formula  symmetry  functional  result  experimental value
Cl8Pb3V  C222  r²SCAN+U+rVV10  site-projected magnetic moment of V 2.51 Bohr magnetons  -
CoAuSb2  P-3m1  DFT (r2SCAN)  site-projected magnetic moment of Co 0.63 Bohr magnetons  -
BiIrO6Ra2  Fm-3m  DFT (r2SCAN)  site-projected magnetic moment of Ir 0.86 Bohr magnetons; site-projected magnetic moment of O 0.12 Bohr magnetons  -
CuCo5Se8  F-43m  DFT (r2SCAN)  site-projected magnetic moment of Cu -0.04 Bohr magnetons  -
Sr12Zn5In  Immm  DFT (r2SCAN)  site-projected magnetic moment of In 0.05 Bohr magnetons  -
CGeMn3  I4/mcm  DFT (r2SCAN)  site-projected magnetic moment of C -0.10 Bohr magnetons  -
L12 FePd3  Pm-3m  DFT (r2SCAN)  site-projected magnetic moment of Fe 3.57 Bohr magnetons; site-projected magnetic moment of Pd 0.35 Bohr magnetons  ordered moment 2.7 μB (Cu3Au type, for Fe), ordered moment 0.51 μB (Cu3Au type, for Pd, ordered state)
TlCu2F8  I422  DFT (r2SCAN)  site-projected magnetic moment of Cu 0.39 Bohr magnetons  -
FeNiTa4  P4/mcc  DFT (r2SCAN)  site-projected magnetic moment of Ta -0.09 Bohr magnetons; site-projected magnetic moment of Fe 1.56 Bohr magnetons; site-projected magnetic moment of Ni -0.09 Bohr magnetons  -
Na4Cu(P3O9)2·4H2O  P-1  DFT (r2SCAN)  site-projected magnetic moment of Cu 0.75 Bohr magnetons  -
Gd3Mn2C6  P63/m  DFT (r2SCAN)  site-projected magnetic moment of Gd 6.98 Bohr magnetons  -
VNi12Zn3  P4/mmm  DFT (r2SCAN)  site-projected magnetic moment of V -0.27 Bohr magnetons  -
Au6Ba12Ca  Im-3  DFT (r2SCAN)  site-projected magnetic moment of Ca -0.07 Bohr magnetons  -
As2MnRbRu  I-4m2  DFT (r2SCAN)  site-projected magnetic moment of Mn 3.24 Bohr magnetons; site-projected magnetic moment of Ru -0.28 Bohr magnetons; site-projected magnetic moment of As -0.12 Bohr magnetons  -
Cu3MnS4  Pmn21  DFT (r2SCAN)  site-projected magnetic moment of Mn 3.04 Bohr magnetons  -
Fe3NiP4  Pm  DFT (r2SCAN)  site-projected magnetic moment of Ni 0.14 Bohr magnetons  -
CaNi9Y2  R3m  DFT (r2SCAN)  site-projected magnetic moment of Ca -0.04 Bohr magnetons  -
CrH18I7N6  C2/m  r²SCAN+U+rVV10  site-projected magnetic moment of Cr 2.55 Bohr magnetons  -
Sr3Ca  Pm-3m  DFT (r2SCAN)  site-projected magnetic moment of Sr 0.07 Bohr magnetons; site-projected magnetic moment of Ca 0.08 Bohr magnetons  -
Ca2LaO6Pt  P21/c  DFT (r2SCAN)  site-projected magnetic moment of Pt 0.34 Bohr magnetons  -
Fe4Al  I4/m  DFT (r2SCAN)  site-projected magnetic moment of Fe 2.69 Bohr magnetons; site-projected magnetic moment of Al -0.12 Bohr magnetons  -
Cr2Na2S6U  C2/m  DFT (r2SCAN)  site-projected magnetic moment of Cr 2.83 Bohr magnetons; site-projected magnetic moment of U 1.89 Bohr magnetons  -
BiK4Pu3S8  R-3m  r²SCAN+rVV10  site-projected magnetic moment of Pu 4.75 Bohr magnetons  -
Ge2NbSc2Ta  P-4m2  DFT (r2SCAN)  site-projected magnetic moment of Sc 0.26 Bohr magnetons; site-projected magnetic moment of Ta 0.07 Bohr magnetons; site-projected magnetic moment of Nb 0.09 Bohr magnetons  -
Np2PaS6  Immm  DFT (r2SCAN)  site-projected magnetic moment of Pa 0.09 Bohr magnetons; site-projected magnetic moment of Np 3.34 Bohr magnetons  -
Cs3Np2Se6Y  C2/m  r²SCAN+rVV10  site-projected magnetic moment of Np 3.75 Bohr magnetons  -
AlBa3  Pnma  DFT (r2SCAN)  site-projected magnetic moment of Al 0.30 Bohr magnetons  -
Y6FeI10  P-1  r²SCAN+rVV10  site-projected magnetic moment of Fe -1.05 Bohr magnetons  -
Np(SO4)2  C2/m  DFT (r2SCAN)  site-projected magnetic moment of Np 2.70 Bohr magnetons  -
Cl8K3Pu2  Cmmm  r²SCAN+rVV10  site-projected magnetic moment of Pu 5.18 Bohr magnetons  -
B2Fe2Ni  P4/mbm  DFT (r2SCAN)  site-projected magnetic moment of Fe 2.30 Bohr magnetons; site-projected magnetic moment of Ni 0.55 Bohr magnetons; site-projected magnetic moment of B -0.05 Bohr magnetons  -
Co5Fe2Hf2  Fmmm  DFT (r2SCAN)  site-projected magnetic moment of Hf -0.33 Bohr magnetons; site-projected magnetic moment of Fe 2.59 Bohr magnetons  -